First-principles data

We ran ensemble Monte Carlo (on r2SCAN's valleys corrected by HSE06) on CaAl2S4 in R-3m and found that its electron drift mobility in the field direction from Monte Carlo simulation is 210 cm² V⁻¹ s⁻¹, its average electron energy at 100 kV/cm is 0.084 eV, its electron ⟨v⟩ over the first 50 nm travelled at F = 100 kV/cm is 1.24 10⁷ cm/s and its electron drift velocity v_d at E = 100 kV/cm is 1.33 10⁷ cm/s.